Calculated properties

[r²SCAN+rVV10] Ba3AuAs in C2/m, #12: plasma frequency = 1.63 eV, rms Fermi velocity = 2.52 ×10⁵ m/s, resistivity times mean free path = 49.7 ×10⁻¹⁶ Ω m², lowest plasma frequency = 1.55 eV, highest plasma frequency = 1.75 eV, resistivity times mean free path along best axis = 46.8 ×10⁻¹⁶ Ω m²
[r2SCAN] LiBaAgAs2 in I-4m2: plasma frequency = 1.29 eV, rms Fermi velocity = 3.64 ×10⁵ m/s, resistivity times mean free path = 115 ×10⁻¹⁶ Ω m², lowest plasma frequency = 1.22 eV, highest plasma frequency = 1.41 eV, resistivity times mean free path along best axis = 91.1 ×10⁻¹⁶ Ω m²
[r2SCAN] Pt2CuSn in P4/mmm, #123: plasma frequency = 6.48 eV, rms Fermi velocity = 9.44 ×10⁵ m/s, resistivity times mean free path = 11.4 ×10⁻¹⁶ Ω m², lowest plasma frequency = 5.39 eV, highest plasma frequency = 8.24 eV, resistivity times mean free path along best axis = 7.11 ×10⁻¹⁶ Ω m²
[r2SCAN] Ca2Ir4InSn3 in P-4m2, #115: plasma frequency = 3.60 eV, rms Fermi velocity = 4.96 ×10⁵ m/s, resistivity times mean free path = 20.0 ×10⁻¹⁶ Ω m², lowest plasma frequency = 2.79 eV, highest plasma frequency = 3.95 eV, resistivity times mean free path along best axis = 16.8 ×10⁻¹⁶ Ω m²
[r2SCAN] Y3RhPt2In3 in P-62m: plasma frequency = 3.90 eV, rms Fermi velocity = 3.83 ×10⁵ m/s, resistivity times mean free path = 14.9 ×10⁻¹⁶ Ω m², lowest plasma frequency = 3.68 eV, highest plasma frequency = 4.31 eV, resistivity times mean free path along best axis = 10.7 ×10⁻¹⁶ Ω m²
[r²SCAN+rVV10] AuSe3 in Pnma, #62: plasma frequency = 2.17 eV, rms Fermi velocity = 3.34 ×10⁵ m/s, resistivity times mean free path = 41.3 ×10⁻¹⁶ Ω m², lowest plasma frequency = 1.11 eV, highest plasma frequency = 3.03 eV, resistivity times mean free path along best axis = 26.2 ×10⁻¹⁶ Ω m²
[r2SCAN] YScNiPt in F-43m, #216: plasma frequency = 5.92 eV, rms Fermi velocity = 6.27 ×10⁵ m/s, resistivity times mean free path = 9.01 ×10⁻¹⁶ Ω m²
[r2SCAN] HfMn6Al6 in Imm2: plasma frequency = 1.77 eV, rms Fermi velocity = 2.24 ×10⁵ m/s, resistivity times mean free path = 38.2 ×10⁻¹⁶ Ω m², lowest plasma frequency = 1.50 eV, highest plasma frequency = 2.04 eV, resistivity times mean free path along best axis = 30.1 ×10⁻¹⁶ Ω m²
[r2SCAN] La2Au6Ga in P-3m1, #164: plasma frequency = 4.42 eV, rms Fermi velocity = 6.57 ×10⁵ m/s, resistivity times mean free path = 17.6 ×10⁻¹⁶ Ω m², lowest plasma frequency = 4.32 eV, highest plasma frequency = 4.46 eV, resistivity times mean free path along best axis = 17.6 ×10⁻¹⁶ Ω m²
[r2SCAN] YAu6Al in C2/m, #12: plasma frequency = 5.07 eV, rms Fermi velocity = 7.81 ×10⁵ m/s, resistivity times mean free path = 15.6 ×10⁻¹⁶ Ω m², lowest plasma frequency = 4.19 eV, highest plasma frequency = 5.61 eV, resistivity times mean free path along best axis = 13.5 ×10⁻¹⁶ Ω m²
[r²SCAN+rVV10] PdSbSe4 in C2/m, #12: plasma frequency = 2.55 eV, rms Fermi velocity = 3.04 ×10⁵ m/s, resistivity times mean free path = 24.1 ×10⁻¹⁶ Ω m², lowest plasma frequency = 2.21 eV, highest plasma frequency = 2.74 eV, resistivity times mean free path along best axis = 20.7 ×10⁻¹⁶ Ω m²
[r2SCAN] ScTaRuIr in F-43m, #216: plasma frequency = 4.86 eV, rms Fermi velocity = 4.81 ×10⁵ m/s, resistivity times mean free path = 10.8 ×10⁻¹⁶ Ω m², spin polarisation of current = 40 %